Q: What does Boltzmann transport with scattering in proportion to the density of states (r²SCAN's bands fitted to HSE06's, with spin-orbit coupling) give for PbSn3Se4 (space group P21/m) (temperature: 900, bands: hse06)?
A: The Seebeck coefficient S at 900 K and zero doping for a scattering rate proportional to the density of states is -295 μV/K.